First-principles data

Within r2SCAN, the (100) surface of ScSeS (space group P-1) (14.9 Å film) is found to have a surface EA of 3.8 eV.
Sc<sub>6</sub>PtSe<sub>2</sub> (space group P-62m) was studied in r2SCAN, where its total spin mag. moment incl. SO coupling equals 0.75 μB per formula unit.
A (0 1 0) slab of AgSnInSe<sub>3</sub> (space group Cmcm) (t<sub>film</sub> = 13.4 Å) was studied in r2SCAN, where its surface EA equals 3.9 eV.
AgZn<sub>4</sub>In (space group F-43m) was studied in r2SCAN, where its ε″ (interband, 0.5 eV) equals 157, its ε″ (interband, 0.75 eV) equals 145, its ε″ (interband, 1 eV) equals 117, its ε″ (interband, 1.25 eV) equals 54, its ε″ (interband, 1.5 eV) equals 43 and its ε″ (interband, 2 eV) equals 23.